[r2SCAN] Au2Ba3Sr2 (No. 12) (remark: metallic, and in good metals electrons carry most of the heat): Pugh's ductility index (B/G) = 1.70, longitudinal sound velocity = 2.35 km s⁻¹, transverse sound velocity = 1.35 km s⁻¹, mean sound velocity vm = 1.50 km s⁻¹, Debye characteristic temperature = 126 K, amorphous limit of the lattice thermal conductivity = 0.22 W/m·K
[r2SCAN+rVV10] C2H3O3PPb (No. 148): Pugh's ductility index (B/G) = 1.55, longitudinal sound velocity = 3.00 km s⁻¹, transverse sound velocity = 1.77 km s⁻¹, mean sound velocity vm = 1.96 km s⁻¹, Debye characteristic temperature = 250 K, amorphous limit of the lattice thermal conductivity = 0.67 W/m·K
[r2SCAN+U] LiMoO2 (No. 12): Pugh's ductility index (B/G) = 2.41, longitudinal sound velocity = 5.38 km s⁻¹, transverse sound velocity = 2.78 km s⁻¹, mean sound velocity vm = 3.12 km s⁻¹, Debye characteristic temperature = 429 K, amorphous limit of the lattice thermal conductivity = 1.3 W/m·K
[r2SCAN] BaS5Y2Zn (No. 140): Pugh's ductility index (B/G) = 1.85, longitudinal sound velocity = 5.24 km s⁻¹, transverse sound velocity = 2.94 km s⁻¹, mean sound velocity vm = 3.27 km s⁻¹, Debye characteristic temperature = 346 K, amorphous limit of the lattice thermal conductivity = 0.78 W/m·K